Simulation summary

Crystal; Symmetry; Functional; Remark; Result
Pd₄InSn₂Sb; I4/mmm; vdW-DF2; -; conventional cell volume (Z = 2) 382.6 Å³
C₁₉H₁₆CrO₃Si; P-1; r2SCAN+rVV10; -; "cell volume 846.4 Å³; number of atoms in the cell 80"
SrCaAuZn; Amm2; PET-OMAD-S (machine-learned potential); -; unit cell volume (8 atoms) 216.7 Å³
Zn4GeSiO8; I-4; DFT (PBEsol); -; "cell volume V 326.8 Å³; number of formula units Z 2"
Ag₄Cr₅V₃Se₁₆; P2/m; r2SCAN+rVV10; -; "cell volume V 601.2 Å³; number of formula units Z 1"
Mn₂VAl₃; P4/mmm; hybrid DFT (HSE06); doubtful; "unit cell volume 88.78 Å³; number of atoms in the cell 6"
vacancy-ordered double perovskite rubidium hexachlorozirconate; Fm-3m; DFT (r2SCAN); -; volume of the conventional unit cell (36 atoms) 1060 Å³
TaVCo₄Mo₂; P-4m2; DFT (r2SCAN); -; unit cell volume (Z = 1) 102.0 Å³